Computed values

Formula  Space group  Case  Method  Remark  Result
RuMn2Sr6O12  No. 12  -  r2SCAN+U  -  Fermi-level DOS projected onto Sr 4d orbitals (per eV per Sr atom) 0.002; Fermi-level DOS projected onto Mn 3d orbitals (per eV per Mn atom) 0.22; Fermi-level DOS projected onto Ru 4d orbitals (per eV per Ru atom) 0.054; Fermi-level DOS projected onto O 2p orbitals (per eV per O atom) 0.021
BiAu4Ag  No. 216  -  HSE06  -  calculated band gap in the presence of spin-orbit coupling 0.00 eV
Au2Ag6Pd  No. 12  -  r2SCAN  -  EFG Vzz (Pd) -0.62 ×10²¹ V/m²; absolute value of the nuclear quadrupole coupling constant of palladium 9.92 MHz; highest ν_NQR(Pd) 2.97 MHz
Ca7H12At2  No. 174  -  r2SCAN  -  average volume per atom 15.1 Å3/atom
CuSiAsS  No. 160  -  GW (G0W0@r2SCAN)  -  Z_VBM 0.72; Z factor at the conduction band edge 0.77
Mg5ZnN4  Pmmn  -  r2SCAN + spin-orbit coupling  -  σa/τ (undoped, 900 K) 0.0018 ×10¹⁸ per Ω m s; intrinsic b-axis conductivity per unit relaxation time (σb/τ) at T = 900 K 0.0016 ×10¹⁸ per Ω m s; σc/τ (undoped, 900 K) 0.0013 ×10¹⁸ per Ω m s
IrScFe2O6  No. 164  -  r2SCAN, by a search for non-collinear orders  -  net magnetisation with non-collinear spins allowed 0.00 μB per formula unit
Al4Mo3Ge2  No. 5  -  r2SCAN  -  density of states at the Fermi level 0.33 per eV per atom
ZnKSb  No. 194  -  r2SCAN+rVV10  -  mean Bader effective charge QB of K 0.77 e; mean Bader effective charge QB of Zn 0.17 e; mean Bader effective charge QB of Sb -0.95 e
Ra2LaCu2TaO8  P4/mmm  -  r2SCAN shifted to the HSE06 gap  -  real part of the refractive index at 589 nm with the electric field perpendicular to c 2.53; refractive index along the c axis at 589 nm 2.10
Al6TeO12  No. 2  -  HSE06  -  average volume per atom 9.2 Å3/atom
VBa2Se5  No. 8  -  r2SCAN+rVV10  -  EFG Vzz (V) 2.40 ×10²¹ V/m²; EFG asymmetry (V) 0.34; absolute value of the nuclear quadrupole coupling constant of vanadium 3.02 MHz; highest ν_NQR(V) 0.638 MHz
KCs2At3  No. 164  -  TM  -  average volume per atom 55.0 Å3/atom
ordered YAl0.5In0.5O3  No. 8  ε_biax = -1% in the (100) plane  r2SCAN  without LO-TO splitting  highest-frequency Γ mode without LO–TO splitting 749 cm⁻¹
ordered Sn0.5Ge0.5  No. 166  -  PET-OMat-S (machine-learned potential)  -  average volume per atom 30.4 Å3/atom
iridium monosulfide  No. 131  (101) slab  r2SCAN+rVV10  -  surface energy per unit area 0.72 J/m²
cesium dichloroiodide  No. 194  -  HSE06+BSE  -  Eb (lowest direct exciton) 2.936 eV
Ni4Pr3As4  No. 71  -  r2SCAN  -  calculated density 7.84 g/cm^3; signed distance to the hull of all other phases (positive above) 35 meV atom⁻¹; N(EF) 0.40 per eV per atom
glassy O0.5714In0.1429Ga0.1429Zn0.1429  -  gold in an interstitial position (Au(i))  HSE06  this method missed its lab check; a learned potential made the glass  site-to-site standard deviation of the vertical transition level (+2 → +1) relative to the valence band maximum 0.25 eV; site-to-site standard deviation of the vertical transition level (0 → +1) relative to the valence band maximum 0.24 eV; site-to-site standard deviation of the vertical transition level (-1 → 0) relative to the valence band maximum 0.17 eV
ZnCuAgSiTe4  No. 82  zinc-on-copper antisite defect (ZnCu)  r2SCAN+rVV10 with HSE06 band edges  further charges may be stable  (+1/0) defect level above the top of the valence band 0.97 eV; donor ionization energy (+1/0) 0.01 eV
β-silver metavanadate  No. 8  carbon replacing oxygen (C(O)), 2a (0.43, 0, 0.85)  r2SCAN with HSE06 band edges  -  (+4/+3) defect level above the top of the valence band 0.53 eV; (+4/+3) defect level below the bottom of the conduction band 2.32 eV; (+3/+2) defect level above the top of the valence band 1.27 eV; (+3/+2) defect level below the bottom of the conduction band 1.58 eV; (+2/+1) defect level above the top of the valence band 1.40 eV; (+2/+1) defect level below the bottom of the conduction band 1.46 eV
Fm-3m Co2MnAl(111) on I4/mmm MoSi2(110)  -  -  r2SCAN+rVV10  -  ideal work of separation 4.51 J/m²; shortest interatomic distance across the interface 2.16 Å; work function of Co2MnAl minus that of MoSi2 0.00 eV
GaIrCrTi  No. 216  -  r2SCAN + spin-orbit coupling  -  Ir orbital moment for magnetization along [110] 0.012 μ_B
In3ZrF7  P1  -  r2SCAN and r2SCAN+rVV10  -  ε_inf 4.08; ε_ionic 27.9; refractive index n 2.02; linear birefringence 0.192; normal-incidence reflectivity from ε∞ 0.114; electronic contribution to the polarizability 23.3 Å³ per formula unit
Ca3Ag8In  R3m  -  r2SCAN  -  C11 103 GPa; C12 51.2 GPa; C13 45.4 GPa; C33 104 GPa; C44 19.2 GPa; C14 -5.6 GPa
Ni2NdAs2  No. 129  -  r2SCAN  -  energy below which phonons contribute half of the electrical resistivity at 77 K 8.8 meV
IrGe/6H-SiC(0001)  -  -  r2SCAN  -  areal energy density of the interface 1.21 J/m²
TiHf4CN4  No. 87  arsenic replacing nitrogen (AsN), 1-in-16 replacement  WC  doubtful: it includes the strain energy of another functional's geometry  energy of substitution 5.69 eV
GaNb2P  No. 166  same cell size and shape as Zr2GaP  LDA  -  D(E) averaged from about 0.2 eV below to about 0.2 eV above EF 0.712 states/eV per atom; average Fermi velocity 3.526 10⁵ m/s
ordered InSb0.75P0.25  No. 8  uniaxially strained by -1% along [001]  PBEsol  -  minimum optical phonon frequency ω_min at the Γ point (imaginary modes negative) 26.20 cm⁻¹
ZnFe9Si2  No. 139  -  r2SCAN  -  formation energy per atom -0.12 eV/atom
Sc2SiGeSe6  R3  -  LDA  -  minimum optical phonon frequency ω_min at the Γ point (imaginary modes negative) 75.74 cm⁻¹